Computed values

- Ga2Ge4O12 (space group P-1, #2): r²SCAN+rVV10 cell volume 238.0 Å³, number of formula units Z 1
- BiMgNa (space group P4/nmm, #129): r²SCAN+rVV10 cell volume 169.9 Å³, number of formula units Z 2, volume per atom 28.32 Å³
- NiPtIr2 (space group P4/mmm, #123): mBEEF cell volume 52.16 Å³, number of atoms in the cell 4
- AlGa3N4 (space group Pm-3m): PET-OMat-S (machine-learned potential) unit cell volume 75.54 Å³, number of atoms in the cell 8
- SnRuEr (space group Imm2, #44): PBE unit-cell volume (36 atoms) 749.9 Å³
- TiSiC2 (space group R3m): PET-MAD-S 1.6 (machine-learned potential) unit cell volume (hexagonal axes) 140.1 Å³, number of formula units Z 3
- In3NSb2 (space group P3m1): MS1 unit cell volume (Z = 2) 336.0 Å³, volume per atom 28.00 Å³
- ZrHf2SiO8 (space group Pmm2, #25): PBE cell volume 130.8 Å³, number of atoms in the cell 12
- Pt4Ce (space group I4/mmm, #139): LDA+SOC unit cell volume 176.2 Å³, number of formula units Z 2
- TeMoO6 (space group P4/mbm): r2SCAN cell volume V (Z = 2) 205.3 Å³
- AlPd3AgNi (space group P-6m2, #187): PET-OMat-S (machine-learned potential) unit cell volume 89.29 Å³, number of formula units Z 1, volume per atom 14.88 Å³
- Zr6N6TeS2 (space group P-31m, #162): r2SCAN cell volume (Z = 1) 230.9 Å³
- BiSbO2Te2 (space group Cmmm): r2SCAN conventional cell volume (12 atoms) 286.3 Å³
- TiRhBa2O6 (space group Fm-3m, #225): r2SCAN cell volume V (Z = 4) 510.0 Å³
- Pd4Pt3Fe8Mn (space group P4mm, #99): MACE-MPA-0 (machine-learned potential) volume of the unit cell (Z = 1) 219.3 Å³, volume per atom 13.71 Å³
- Sn3Ga2La4Ge3 (space group C2, #5): HISS unit-cell volume 622.9 Å³, number of atoms in the cell 24, volume per atom 25.96 Å³
- GaCo2Se4 (space group Fd-3m, #227): r2SCAN conventional cell volume 1062 Å³, number of atoms in the cell 56
- RuMoWTa (space group F-43m, #216): MACE-MPA-0 (machine-learned potential) unit cell volume (16 atoms) 254.2 Å³, volume per atom 15.89 Å³
- YNa2SbTe4 (space group P2/m, #10): r2SCAN volume of the conventional unit cell 254.8 Å³, number of formula units Z 1
- GaRbCs2OS2 (space group P21/c, #14): r2SCAN unit cell volume (28 atoms) 880.0 Å³
- In4AuIr (space group P4/mmm, #123): r2SCAN unit cell volume (6 atoms) 134.3 Å³, volume per atom 22.39 Å³
- InNi2La2 (space group P4/mbm, #127): MACE-MPA-0 (machine-learned potential) unit-cell volume 228.0 Å³, number of formula units Z 2
- ZnPtF4 (space group I-4, #82): vdW-DF3-opt1 cell volume V (12 atoms) 155.3 Å³
- PdCuGa4 (space group I4/mcm): r2SCAN unit cell volume 380.4 Å³, number of atoms in the cell 24
- Ti3PtS8 (space group R-3m): r²SCAN+D3(BJ) cell volume V (hexagonal axes, Z = 3) 703.1 Å³, volume per atom 19.53 Å³
- Hf3ZrC4 (space group Cmmm, #65): HSE03 unit cell volume 201.7 Å³, number of formula units Z 2, volume per atom 12.61 Å³
- ZrN (space group P63/mmc, #194): PET-OMat-S (machine-learned potential) volume of the unit cell 56.80 Å³, number of formula units Z 2
- ilmenite-type MnNiO3 (space group R-3, #148): r²SCAN+U+rVV10 unit cell volume (hexagonal axes, Z = 6) 281.7 Å³
- Sn3Al3Ir8Ta8Li3Ge2 (space group R3m, #160): r2SCAN conventional cell volume (hexagonal axes, 81 atoms) 1375 Å³
- ZnTa4 (space group P21/m, #11): r2SCAN cell volume V 692.4 Å³, number of formula units Z 8
- Ga3PtNb2 (space group P63/mmc, #194): r2SCAN unit cell volume 185.9 Å³, number of formula units Z 2
- In5PbBi4 (space group I-4): r2SCAN volume of the unit cell (Z = 2) 769.4 Å³